Simulation summary

| Formula | Space group | Functional | Result |
|---|---|---|---|
| spinel CoFe2O4 | Fd-3m | r²SCAN+U | mean on site force constant (Co) 186 N/m; mean on site force constant (Fe) 245 N/m; mean on site force constant (O) 198 N/m |
| AlBaSi5O2N7 | P1 | r2SCAN meta-GGA | mean on site force constant (Ba) 54 N/m; mean on site force constant (Al) 404 N/m; mean on site force constant (Si) 615 N/m; mean on site force constant (O) 347 N/m; mean on site force constant (N) 433 N/m |
| Cu2Bi2O2SeS | P4mm | r2SCAN meta-GGA | mean on site force constant (Bi) 132 N/m; mean on site force constant (Cu) 39 N/m; mean on site force constant (O) 125 N/m; mean on site force constant (Se) 82 N/m; mean on site force constant (S) 97 N/m |
| Ba2YC2O6F3 | Pbcn | r2SCAN meta-GGA | mean on site force constant (Ba) 107 N/m; mean on site force constant (Y) 237 N/m; mean on site force constant (C) 901 N/m; mean on site force constant (O) 391 N/m; mean on site force constant (F) 74 N/m |
| VTaCu6S8 | P-4m2 | r2SCAN meta-GGA | mean on site force constant (Cu) 85 N/m; mean on site force constant (Ta) 451 N/m; mean on site force constant (V) 375 N/m; mean on site force constant (S) 167 N/m |
| Ti6CN | P-31c | r2SCAN meta-GGA | mean on site force constant (Ti) 173 N/m; mean on site force constant (C) 225 N/m; mean on site force constant (N) 233 N/m |
| L12 Al3Sc | Pm-3m | r2SCAN meta-GGA | mean on site force constant (Sc) 170 N/m; mean on site force constant (Al) 105 N/m |
| antipovite (Cu5O10P2) | - | r2SCAN meta-GGA | mean on site force constant (Cu) 203 N/m; mean on site force constant (P) 949 N/m; mean on site force constant (O) 314 N/m |
| CdSiN2 | Pna21 | r2SCAN meta-GGA | mean on site force constant (Cd) 141 N/m; mean on site force constant (Si) 523 N/m; mean on site force constant (N) 347 N/m |
| ordered Hg0.5Cd0.5Te | Pmn21 | r²SCAN+rVV10 | mean on site force constant (Hg) 62 N/m; mean on site force constant (Cd) 76 N/m; mean on site force constant (Te) 103 N/m |
| NaYS2O8 | P21/m | r2SCAN meta-GGA | mean on site force constant (Na) 43 N/m; mean on site force constant (Y) 228 N/m; mean on site force constant (S) 1262 N/m; mean on site force constant (O) 370 N/m |
| Ga5As3S3 | Pmm2 | r2SCAN meta-GGA | mean on site force constant (Ga) 166 N/m; mean on site force constant (As) 196 N/m; mean on site force constant (S) 134 N/m |